Computed values

compound & symmetry & system & theory & remark & result \\
\hline
K3Na(BO3)2 & P-3m1 & - & DFT-HSE06 & - & calculated bandgap 1.90 eV \\
K$_{2}$Li$_{2}$ThTe$_{4}$ & #12 & - & r2SCAN+rVV10 & - & convex hull distance ΔE$_{hull}$ 3 meV atom⁻¹; cohesive energy (E$_{coh}$) 3.75 eV atom⁻¹; density 4.72 g/cc; ΔH$_{f}$ (incl. SOC) -1.366 eV atom⁻¹ \\
CaAl2Si2-type BaCd$_{2}$As$_{2}$ & #164 & cadmium-site erbium (Er$_{\mathrm{Cd}}$), at the defect's most favorable μ limit & r2SCAN+rVV10 with HSE06 band edges & - & E$_{form}$ at the VBM (q = +1) 0.15 eV; E$_{form}$ at the VBM (q = 0) 1.13 eV \\
LiSi$_{2}$B & #137 & T = 300 K & DFT-r2SCAN & - & κ$_{L}$ along a 14 W m⁻¹ K⁻¹; LTC along the b-axis 14 W m⁻¹ K⁻¹; lattice thermal conductivity along the c axis 14 W m⁻¹ K⁻¹ \\
Mg$_{8}$Ni$_{2}$Pt & #12 & - & DFT-r2SCAN & - & hyperbolic window width 0.00 eV; mean interband ε″ (800–2500 nm) 37 \\
Ag$_{3}$Ga$_{2}$ & #62 & - & DFT-r2SCAN & - & ħω_p 5.56 eV; Fermi-surface rms average of v$_{F}$ 8.37 ×10⁵ m/s; figure of merit ρ$_{0λ}$ 14.3 ×10⁻¹⁶ Ω m²; minimum plasma energy ħω_p 4.72 eV; maximum plasma frequency 6.43 eV; ρλ product along the best axis 10.2 ×10⁻¹⁶ Ω m² \\
Au3(AsF6)2F6 & P21/c & - & DFT-HSE06 & - & calculated bandgap 2.72 eV \\
ScH$_{2}$Br$_{3}$ & #194 & - & r2SCAN+rVV10 & - & conduction-band density-of-states effective mass 1.4 m_0; N$_{c}$ at room temperature 4e+19 cm⁻³; energy separation to the next conduction band 1.12 eV; effective hole mass 1.7 m_0; m*$_{DOS}$,h 1.7 m_0; effective DOS N$_{v}$ (T = 300 K) 5.4e+19 cm⁻³ \\
Pd2Ir2S5 & P-1 & - & r2SCAN+rVV10 & - & V/N 17.3 Å³/atom \\
Ti$_{3}$O & #163 & T = 300 K & DFT-r2SCAN & - & cubic anharmonicity of the forces at classical thermal amplitudes as a percentage of the harmonic term 14; percentage share of four-phonon interactions in the scattering of heat-conducting phonons 2 \\
Rb₃UCl₇ & #8 & - & r2SCAN+U & - & modulus of the U atomic spin moment with SO coupling 1.77 μB; spin contribution to the total magnetic moment with SOC 1.89 μB per formula unit \\
MgGe4Se2 & R-3m & - & r2SCAN+rVV10 & - & V/N 23.1 Å³/atom \\
MgZr$_{4}$Zn & #123 & - & DFT-r2SCAN & - & Zr 4d orbital occupancy per atom 3.2; occupied Zr 4d band centre relative to E$_{F}$ -1.50 eV; Zn 3d orbital occupancy per atom 9.9; occupied Zn 3d band centre relative to E$_{F}$ -7.35 eV \\
FeAs$_{2}$O$_{6}$ & #12 & T = 300 K & r2SCAN+U & - & intragranular κ$_{lat}$ along the a axis (grain size 100 nm) 14 W m⁻¹ K⁻¹; lattice contribution to the thermal conductivity along b within one grain of size 100 nm 13 W m⁻¹ K⁻¹; c-axis lattice thermal conductivity of a single 100 nm grain 5.7 W m⁻¹ K⁻¹ \\
Co$_{2}$B(101)/AlInAs$_{2}$(100) [zincblende (110)] & - & - & r2SCAN+rVV10 & this method failed a lab check: work of separation & interfacial work of separation 2.37 J/m2 \\
Rb2MnH5 & P4/mmm & - & DFT-r2SCAN & - & average spin moment m$_{s}$ per Mn site including the moments it induces 3.77 μB \\